First-principles data

Q: What does r2SCAN+U give for InWO4 (Cmmm) (at 600 K)?
A: The a-axis lattice thermal conductivity is 10 W m-1 K-1, the lattice thermal conductivity along [010] is 7.9 W m-1 K-1 and the lattice thermal conductivity along [001] is 18 W m-1 K-1.

Task: estimate the r2SCAN+U result for tetragonal CrGaGeO$_6$ (P4$_2$nm) (T = 600 K).
Answer: lattice heat conductivity 5.4 W m-1 K-1, phonon thermal conductivity of the isotopically pure crystal 5.4 W m-1 K-1, lattice thermal conductivity at a grain size of 100 nm 4.5 W m-1 K-1, thermal diffusivity α (lattice only) 1.3 mm²/s, volumetric heat capacity at constant volume 3.98 MJ/(m³ K) and heat-capacity-weighted anharmonic phonon linewidth as a percentage of frequency 4.9

Task: estimate the r²SCAN result for delafossite InCuO$_2$ (R$\bar{3}$m) (T = 300 K).
Answer: lattice heat conductivity 30 W m-1 K-1, phonon thermal conductivity of the isotopically pure crystal 31 W m-1 K-1, lattice thermal conductivity at a grain size of 100 nm 14 W m-1 K-1, thermal diffusivity α (lattice only) 12 mm²/s, volumetric heat capacity at constant volume 2.44 MJ/(m³ K) and heat-capacity-weighted anharmonic phonon linewidth as a percentage of frequency 1.1

Measurements on Zr2O(PO4)2 (β, Cmce) find a thermal conductivity of 4.01 W/(m K) (ceramic, 298 K, about 96% dense).
Q: What does r²SCAN give for α-Zr2O(PO4)2 (C2/m) (at 300 K)?
A: The lattice heat conductivity is 5.1 W m-1 K-1, the phonon thermal conductivity of the isotopically pure crystal is 5.1 W m-1 K-1, the lattice thermal conductivity at a grain size of 100 nm is 3.7 W m-1 K-1, the thermal diffusivity α (lattice only) is 2.5 mm²/s, the volumetric heat capacity at constant volume is 2.06 MJ/(m³ K) and the heat-capacity-weighted anharmonic phonon linewidth as a percentage of frequency is 2.0.

Task: estimate the r²SCAN result for monoclinic NiP$_2$ (T = 600 K).
Answer: a-axis lattice thermal conductivity 15 W m-1 K-1, lattice thermal conductivity along [010] 22 W m-1 K-1 and lattice thermal conductivity along [001] 26 W m-1 K-1

Q: What does r²SCAN give for Bi2CuO4 (P4/ncc) (at 600 K)?
A: The lattice heat conductivity is 2.5 W m-1 K-1, the phonon thermal conductivity of the isotopically pure crystal is 2.5 W m-1 K-1, the lattice thermal conductivity at a grain size of 100 nm is 2.0 W m-1 K-1, the thermal diffusivity α (lattice only) is 0.96 mm²/s, the volumetric heat capacity at constant volume is 2.61 MJ/(m³ K) and the heat-capacity-weighted anharmonic phonon linewidth as a percentage of frequency is 5.6.

Task: estimate the r²SCAN result for rhombohedral PdMgF$_6$ (R$\bar{3}$) (T = 300 K).
Answer: a-axis lattice thermal conductivity 9.0 W m-1 K-1, lattice thermal conductivity along [010] 9.0 W m-1 K-1 and lattice thermal conductivity along [001] 13 W m-1 K-1

Q: What does r2SCAN+U give for Na5MnO4 (Pmn21) (at 300 K)?
A: The a-axis lattice thermal conductivity is 2.4 W m-1 K-1, the lattice thermal conductivity along [010] is 1.9 W m-1 K-1 and the lattice thermal conductivity along [001] is 1.9 W m-1 K-1.